defect chalcopyrite ZnGa2Te4 [I-4] was studied in HSE06+SOC, where its undoped Seebeck coefficient (a, 900 K) equals -163 μV/K and its undoped Seebeck coefficient (c, 900 K) equals -107 μV/K.
Li4Ba3Sn8 intermetallic [C2/m, monoclinic] was studied in HSE06+SOC, where its undoped Seebeck coefficient (best conducting, 300 K) equals -59 μV/K, its undoped Seebeck coefficient (best conducting, 600 K) equals -80 μV/K, its undoped Seebeck coefficient (best conducting, 900 K) equals -80 μV/K, its undoped Seebeck coefficient (second, 300 K) equals -19 μV/K, its undoped Seebeck coefficient (second, 600 K) equals -24 μV/K and its undoped Seebeck coefficient (second, 900 K) equals -14 μV/K.
TmP5 (thulium pentaphosphide) [P21/m, monoclinic] was studied in r2SCAN+SOC (remark: The undoped crystal's own electrons and holes change the coefficient by 10 μV/K or more up to 10¹⁹ per cm³ at 600 K and up to 10²⁰ at 900 K, and the second set's often at heavier doping and lower temperature too. Those values, of which some even have their sign reversed, hang on the gap, and on giving electrons and holes the same relaxation time. r2SCAN usually makes a gap too narrow. In the DFT code and without spin-orbit coupling, HSE06 gives these bands a gap of 0.69 eV), where its undoped Seebeck coefficient (300 K) equals -138 μV/K, its undoped Seebeck coefficient (600 K) equals -116 μV/K and its undoped Seebeck coefficient (900 K) equals -117 μV/K.
Within r2SCAN+SOC, CoSbP [P21/c, monoclinic] (remark: The undoped crystal's own electrons and holes change the coefficient by 10 μV/K or more up to 10¹⁸ per cm³ at 300 K, up to 10¹⁹ at 600 K and up to 10²⁰ at 900 K, and the second set's often at heavier doping and lower temperature too. Those values hang on the gap, and on giving electrons and holes the same relaxation time. r2SCAN usually makes a gap too narrow. HSE06 gives these bands a gap of 0.28 eV) is found to have a undoped Seebeck coefficient (third, 300 K) of -111 μV/K, a undoped Seebeck coefficient (third, 600 K) of -163 μV/K and a undoped Seebeck coefficient (third, 900 K) of -167 μV/K.
Within r2SCAN+SOC, DyPt3B [P4mm] (remark: The undoped crystal's own electrons and holes change the coefficient by 10 μV/K or more up to 10²¹ per cm³ at 300 K, up to 10²¹ at 600 K and up to 10²¹ at 900 K, and the second set's often at heavier doping and lower temperature too. Those values, of which some even have their sign reversed, hang on the overlap, and on giving electrons and holes the same relaxation time. r2SCAN can close a real gap. In the DFT code and without spin-orbit coupling, HSE06 gives these bands no gap) is found to have a undoped Seebeck coefficient (a, 300 K) of 2 μV/K, a undoped Seebeck coefficient (a, 600 K) of 3 μV/K, a undoped Seebeck coefficient (a, 900 K) of 5 μV/K, a undoped Seebeck coefficient (c, 300 K) of -4 μV/K, a undoped Seebeck coefficient (c, 600 K) of -6 μV/K and a undoped Seebeck coefficient (c, 900 K) of -7 μV/K.
Within HSE06+SOC, magnesium zinc nitride (MgZn2N2) [P-3m1, trigonal] is found to have a undoped Seebeck coefficient (a, 900 K) of -524 μV/K and a undoped Seebeck coefficient (c, 900 K) of -728 μV/K.
In4SiS4 [Cc, monoclinic] was studied in HSE06+SOC, where its undoped Seebeck coefficient (600 K) equals 132 μV/K and its undoped Seebeck coefficient (900 K) equals 80 μV/K.
Within HSE06+SOC, chalcopyrite BeSiAs2 [I-42d] is found to have a undoped Seebeck coefficient (900 K) of -59 μV/K.
Within HSE06+SOC, lanthanum yttrium indium telluride (LaY2In3Te6) [C2/m, monoclinic] is found to have a undoped Seebeck coefficient (300 K) of 203 μV/K, a undoped Seebeck coefficient (600 K) of 99 μV/K and a undoped Seebeck coefficient (900 K) of 70 μV/K.
Ag9BS6 [P1] was studied in r2SCAN+SOC (remark: The undoped crystal's own electrons and holes change the coefficient by 10 μV/K or more up to 10¹⁸ per cm³ at 600 K and up to 10¹⁹ at 900 K, and the second set's often at heavier doping and lower temperature too. Those values, of which some even have their sign reversed, hang on the gap, and on giving electrons and holes the same relaxation time. r2SCAN usually makes a gap too narrow. HSE06 gives these bands a gap of 1.17 eV), where its undoped Seebeck coefficient (600 K) equals -436 μV/K and its undoped Seebeck coefficient (900 K) equals -301 μV/K.
strontium bismuth arsenide (Sr3BiAs) [Pmmn, orthorhombic] was studied in r2SCAN+SOC (remark: The undoped crystal's own electrons and holes change the coefficient by 10 μV/K or more up to 10¹⁹ per cm³ at 900 K, and the second set's often at heavier doping and lower temperature too. Those values hang on the gap, and on giving electrons and holes the same relaxation time. r2SCAN usually makes a gap too narrow. HSE06 gives these bands a gap of 0.89 eV), where its undoped Seebeck coefficient (600 K) equals -145 μV/K and its undoped Seebeck coefficient (900 K) equals -159 μV/K.
Within r2SCAN+SOC, calcium magnesium antimonide (Ca2MgSb2) [Cmc21, orthorhombic] (remark: The undoped crystal's own electrons and holes change the coefficient by 10 μV/K or more up to 10¹⁸ per cm³ at 900 K, and the second set's often at heavier doping and lower temperature too. Those values hang on the gap, and on giving electrons and holes the same relaxation time. r2SCAN usually makes a gap too narrow. HSE06 gives these bands a gap of 0.85 eV) is found to have a undoped Seebeck coefficient (600 K) of -113 μV/K and a undoped Seebeck coefficient (900 K) of -111 μV/K.